DFT results

According to DFT (r2SCAN), FeMnGe (space group P3̄m1) (at 300 K) (remark: metallic, and in good metals electrons carry most of the heat; the lattice part leaves out scattering by electrons, so may be too high) has a κL,a of 4.2 W m⁻¹ K⁻¹, a lattice thermal conductivity along the b axis of 4.2 W m⁻¹ K⁻¹ and a lattice thermal conductivity κl in the c direction of 2.7 W m⁻¹ K⁻¹.